PdSn(BO3)2 in P-1 by r2SCAN => incompressibility 140 GPa
ScIn3S6 in R3, calculated at 600 K by r2SCAN => median MFP of heat-carrying phonons 24 nm, κ-weighted median phonon speed 2.4 km s⁻¹, median heat-carrier lifetime 8.0 ps
CaMg2Rh in Cmcm by r2SCAN => atomic volume 22.2 A^3/atom
Ag5Cu in Pmmm by GAM => DOS near EF (about ±0.2 eV) 0.291 states/eV per atom
BaTaS3 in P6_3/mmc, mobile electrons by r2SCAN + SOC (remark: The undoped crystal's own electrons and holes change the coefficient by 10 μV/K or more up to 10²¹ per cm³ at 300 K, up to 10²¹ at 600 K and up to 10²¹ at 900 K, and the second set's often at heavier doping and lower temperature too. Those values, of which some even have their sign reversed, hang on the overlap, and on giving electrons and holes the same relaxation time. r2SCAN can close a real gap) => thermoelectric power (TEP) at 300 K with doping of 1e+18 per cubic centimetre 0 μV/K, thermoelectric power (TEP) at 300 K with doping of 1e+19 per cubic centimetre 0 μV/K, thermoelectric power (TEP) at 300 K with doping of 1e+20 per cubic centimetre 1 μV/K, thermoelectric power (TEP) at 300 K with doping of 1e+21 per cubic centimetre 12 μV/K
InGeP in Cm by AM05 (remark: doubtful: it includes the strain energy of another functional's geometry) => formation energy from the elements 0.12 eV atom⁻¹
Ti2GeSi3 in C222_1 by r2SCAN => lightness in the CIE L*a*b* color space 76, CIELAB a* 0.00, colour coordinate b* 2, CIELAB chroma C* 2
Co21Ga2B6 in Fm-3m by r2SCAN => magnetic moment per atom 0.90 μB per atom
TaNbV2Ni2 in Amm2 by r2SCAN (remark: metallic, and in good metals electrons carry most of the heat) => Pugh ratio (K/G) 2.43, longitudinal sound velocity 5.81 km s⁻¹, shear sound velocity 3.00 km s⁻¹, Debye velocity 3.35 km s⁻¹, Debye temperature θD 416 K, minimum lattice thermal conductivity κ_min 1.1 W/mK
Ag4CdSi2S7 in Cc, point defect Al_Si, Wyck. 4a, frac. coords. 0.35 0.33 0.79, most defect-favoring growth limit by r2SCAN with HSE06 band edges => E_f(q = +1, EF = E_VBM) 1.45 eV, E_f(q = 0, EF = E_VBM) 0.97 eV, E_f(q = -1, EF = E_VBM) 1.15 eV
Sr6CoRuSi in P63/mmc by r2SCAN => theoretical electronic band gap 0.00 eV
ZnO, diffusion of interstitial Pt, wurtzite, q = +1, unpaired electrons: 1 by HSE06 (remark: this method missed its lab check) => diffusion barrier in the (0 0 1) plane 0.65 eV
LaInTe in P4/nmm by r2SCAN => density 6.720 g/cm^3, mean nearest-neighbor separation 3.212 angstrom, cell parameter a 4.515 angstrom, c-axis lattice parameter 9.244 angstrom, mean distance d_avg of the 8 nearest atoms from the In site 3.376 angstrom
Pd2AgAs in Cmcm by r2SCAN => ρλ along the worst axis 19.5 ×10⁻¹⁶ Ω m²
La8Rh2C in C2/m by r2SCAN => elastic constant C44 12.0 GPa, elastic constant C55 17.8 GPa, elastic constant C66 12.8 GPa, elastic constant C15 -8.1 GPa, elastic constant C25 -7.0 GPa, elastic constant C35 -3.3 GPa
Na2Ni2NpS4 in C2/m by r2SCAN shifted to the HSE06 gap => long-wavelength refractive index 2.75, high-frequency relative permittivity 7.54, n(589 nm) 3.86, birefringence Δn at long wavelengths 0.746, Δn(589 nm) 2.283, threshold energy for direct absorption of 1 per micrometer 1.95 eV
Y(CN2)F in P2_1/m, point defect H_i by HSE06 => transition level (+1/-1) above Ev 2.81 eV, transition level (+1/-1) below Ec 1.75 eV
YScO2S in P4mm by r2SCAN => maximum polar-mode LO frequency ωLO 652 cm^-1
La4PtSe2S in P2/m by r2SCAN+rVV10 => interband part of Im ε(ω) at a photon energy of 3 eV 4.3, interband part of Im ε(ω) at a photon energy of 5 eV 7.1
tilasite (CaMg(AsO4)F), (110) face, terminated by O over CaAsO by r2SCAN => surface energy per unit area 1.08 J/m^2
Zr6CrSn2 in P-62m by r2SCAN => largest spin magnetic moment in an atom-centered sphere 2.74 μ_B
Sr2CaTeO6 in P21/c, at 600 K by r2SCAN => phonon frequency at which cumulative κ_lat reaches 50% of the total 57 cm^-1, phonon frequency at which cumulative κ_lat reaches 90% of the total 167 cm^-1
Sn4Sb2TeSe in Fmm2 by r2SCAN+rVV10 => lightness in the CIE L*a*b* color space 88, CIELAB a* -2, colour coordinate b* 0.00, CIELAB chroma C* 2
Bi4S4Br2ICl in Fmm2 by DD-r2SCANH => theoretical electronic band gap 2.45 eV